First-principles data

O8Sn3Sr2 in #12 by DFT (r2SCAN) => mean on-site interatomic force constant (IFC) for Sr 129 N/m, mean on-site interatomic force constant (IFC) for Sn 419 N/m, mean on-site interatomic force constant (IFC) for O 195 N/m
Bi2MnSe4 (manganese bismuth selenide) in #12 by r2SCAN+rVV10 => shear modulus 20.7 GPa, tensile modulus 54.5 GPa, Poisson's ratio ν 0.31, density 7.00 g/cm³, bulk modulus 48.3 GPa, universal anisotropy index (5G_V/GR + KV/KR − 6) 1.4
B19 IrW by DFT (r2SCAN) => Wulff shape elongation 1.03, equilibrium crystal shape (ECS) flatness 1.06, Wulff area fraction of the main facet family 22 %, weighted surface energy of the Wulff shape 3.06 J/m^2, formation energy of a 5 nm nanoparticle 0.061 eV per atom, Wulff shape sphericity Ψ 0.94
CsTlFe2Br8 in P-1 by hybrid DFT (HSE06) => theoretical direct band gap 2.97 eV, theoretical band gap with SOC 2.87 eV
Sc2O2S (scandium oxysulfide) in #194, native Sc interstitial (Sc_i) by r2SCAN with HSE06 band edges (remark: further charges may be stable) => zero-phonon line (ZPL) for hole capture at q = +1 1.77 eV, Franck–Condon relaxation energy on hole trapping by the +1 charge state 0.48 eV, Eem (radiative h⁺ capture, initial charge +1) 1.29 eV, PL FWHM (300 K, hole capture, initial charge +1) 0.43 eV
CFeLi2O7P in #2 by r2SCAN+U => volume per atom 10.8 Å³/atom
Mg2Pd2Sc in #12 by DFT (r2SCAN) => Mg–Pd nearest-neighbor distance 2.71 Å, Sc–Pd nearest-neighbor distance 2.78 Å
Ca2In2Mg2Sr in #166 by DFT (r2SCAN) => real part ε1 of the complex permittivity for 633 nm light -3.4, ε2 at 633 nm 19
AlFeW in #107 by DFT (r2SCAN) => critical temperature for antiferromagnetic order 396 K, T_ord (mean field) 722 K, Curie–Weiss temperature -516 K, magnon bandwidth 343 meV
At3Cl3Zr2 in #38 by r2SCAN shifted to the HSE06 gap with spin–orbit coupling => a-axis refractive index at 589 nm 0.51, refractive index for 589 nm light polarised parallel to the b-axis 2.48, real part of the refractive index for E ∥ c at 589 nm 2.38
CaIrIn5 in P4/mmm by DFT (r2SCAN) => N(EF) 0.32 per eV per atom
CaLi2S4Si in #121 by DFT (r2SCAN) => elastic stiffness C11 92.7 GPa, elastic stiffness C12 19.6 GPa, elastic stiffness C13 38.3 GPa, elastic stiffness C33 57.4 GPa, elastic stiffness C44 30.0 GPa, elastic stiffness C66 24.6 GPa
a-O0.625Al0.25Si0.125, interstitial N (N_i), average over sites by DFT (r2SCAN) (remark: the same calculation in HSE06 failed its lab check; a learned potential made the glass) => transition level ε(+1/0) measured from the VBM 0.97 eV, acceptor ionization energy (0/-1) 2.09 eV, transition level ε(-1/-2) measured from the VBM 2.33 eV, transition level ε(0/-2) measured from the VBM 2.21 eV
stannite-type silver zinc tin sulfide, +1.5% (001) biaxial strain, out-of-plane dimension fixed by PET-OMAD-S (machine-learned potential) => lowest optical phonon frequency at Γ (imaginary shown as negative) 51.64 cm^-1
D019 ZrNi3 in P63/mmc by DFT (r2SCAN) => net spin moment 0.00 μB per atom
AgCdSc2 in #123 by PET-OMat-S (machine-learned potential) => lowest optical phonon frequency at Γ (imaginary shown as negative) 87.22 cm^-1